First-principles data

Crystal & Symmetry & Method & Remark & Result \\
\hline
B2 CoFe & Pm-3m & PBEsol & - & magnetic moment 4.48 μB per formula unit \\
Na$_2$V$_4$O$_9$ & C2/m, monoclinic & PBE+U & another spin order may be lower & net moment 4.00 μB per formula unit \\
Na$_3$SrTaO$_5$ & P$\bar{1}$, triclinic & r2SCAN & - & total spin moment 0.00 μB per formula unit \\
YCuCl4 & I41/a & r2SCAN+D4 & - & total magnetic moment 0.00 μB/formula unit \\
FePtNi$_2$ & Cmmm, orthorhombic & r2SCAN & another spin order may be lower & magnetic moment 4.94 μB per formula unit \\
NiSnF$_4$ & P$\bar{1}$, triclinic & r2SCAN+U & - & magnetic moment 0.00 μB/formula unit \\
VPt2S3Se3 & P3m1 & HSE06 & another spin order may be lower & total magnetic moment 1.25 μB/formula unit \\
Ac$_3$Au$_3$Sb$_4$ & I$\bar{4}$3d, cubic & r2SCAN & - & net magnetic moment 0.00 μB/formula unit \\
SiOS & Cmc2$_1$, orthorhombic & r2SCAN+rVV10 & - & magnetic moment 0.00 μB per formula unit \\
Zr$_3$Ta$_5$V$_{16}$ & P3m1, trigonal & r2SCAN & - & net magnetic moment 0.00 μB per formula unit \\
TiWSn$_2$ & P$\bar{3}$m1, trigonal & r2SCAN & - & net magnetic moment 0.19 μB/formula unit \\
L21 Ni$_2$MnGa & - & PBEsol & - & net magnetic moment 3.95 μB per formula unit \\
CrSnSe$_2$ & Cmcm, orthorhombic & r2SCAN+rVV10 & - & net moment per formula unit 0.00 μB \\
Rb$_2$FeAl$_3$ & C2/m, monoclinic & r2SCAN & - & net moment per formula unit 0.00 μB \\
MgAuGa & Pnma, orthorhombic & r2SCAN & - & total magnetic moment 0.00 μB per formula unit \\
Cu$_3$AsS$_4$ & P$\bar{4}$3m, cubic & r2SCAN & - & total spin moment 0.00 μB/formula unit \\
SnSiO4 & I41/amd & r2SCAN & - & net magnetic moment 0.00 μB/formula unit \\
iron cyanamide (FeCN$_2$) & Cmcm, orthorhombic & HSE06 & - & magnetic moment 0.00 μB/formula unit \\
BiScO$_4$ & P2/c, monoclinic & HSE06 & - & net moment 0.00 μB per formula unit \\
Cd2GeSiAs4 & I-42m & r2SCAN & - & total magnetic moment 0.00 μB/formula unit \\
TaW$_4$ & I4/m, tetragonal & OFR2 & - & net moment 0.00 μB/formula unit \\
Zr$_3$Co$_3$ZnHg$_2$ & Amm2, orthorhombic & HSE06 & another spin order may be lower & net moment 3.00 μB/formula unit \\
BaLaFeAsO$_6$ & Cm, monoclinic & r2SCAN & another spin order may be lower & net magnetic moment per formula unit 4.0 μB \\
Rb$_2$MgFe$_3$F$_{12}$ & C2/m, monoclinic & r2SCAN & another spin order may be lower & magnetic moment per formula unit 4.25 μB \\